[OFR2] tetragonal TaFeNi2 (P4/mmm, no. 123): cell volume = 47.64 Å³, number of formula units Z = 1
[DFT (r2SCAN)] monoclinic ordered In0.5Ga0.5As0.25P0.75 (C2, no. 5): volume of the conventional unit cell (16 atoms) = 375.2 Å³
[DFT (r2SCAN)] orthorhombic ThPd (Cmcm, no. 63): conventional cell volume (Z = 4) = 197.5 Å³
[LAK] face-centered cubic Pd: unit cell volume = 65.49 Å³, number of atoms in the cell = 4
[SevenNet-0 (machine-learned potential)] monoclinic TiWCoCu (Pm, no. 6) (remark: doubtful: it relaxed to a cell whose proportions differ from the given one's by over 8%): cell volume = 108.8 Å³, number of atoms in the cell = 8
[DFT (PBEsol)] CaCdMg4Cu4 (P-1): unit cell volume (10 atoms) = 187.4 Å³
[DFT (r2SCAN)] tetragonal Ta4Fe3 (I4/mmm, no. 139): unit cell volume (14 atoms) = 212.4 Å³, volume per atom = 15.17 Å³
[r2SCAN+U] tetragonal Mo2O5 (P4/n, no. 85): unit-cell volume (14 atoms) = 191.2 Å³
[vdW-DF2] Pt3Se8 (R-3): cell volume V (hexagonal axes, 33 atoms) = 795.3 Å³
[r2SCAN+rVV10] alpha-PtO2 (P-3m1, no. 164): conventional cell volume = 33.97 Å³, number of atoms in the cell = 3
[DFT (PBEsol)] rhombohedral Lu2NO (R-3m, no. 166): conventional cell volume (hexagonal axes) = 152.9 Å³, number of atoms in the cell = 12, volume per atom = 12.74 Å³
[SCAN] ordered Hf0.5Zr0.5O2 (Cmmm, no. 65): unit cell volume = 151.0 Å³, number of atoms in the cell = 12